First-principles data

Compound; Symmetry; Case; Theory; T_N from exchange constants fitted to HSE06 energies of spin configurations [K]
Mo2O3 (molybdenum(III) oxide); R-3c; transition: Néel; HSE06 fit to orders, Monte Carlo; 1087